{"formula": "BaNdGaO4", "sg": "No. 19", "xc": "DFT (r2SCAN)", "high-frequency dielectric constant ε_∞": 4.06, "ionic permittivity": 14.3, "real part of the refractive index": 2.02, "Δn": 0.018, "sub-bandgap reflectance": 0.113, "α_el [Å³ per formula unit]": 12.5}
{"formula": "AgIn(BF4)2", "sg": "No. 147", "xc": "hybrid DFT (HSE06)", "high-frequency dielectric constant ε_∞": 2.17, "real part of the refractive index": 1.47, "Δn": 0.007, "sub-bandgap reflectance": 0.036, "α_el [Å³ per formula unit]": 12.0}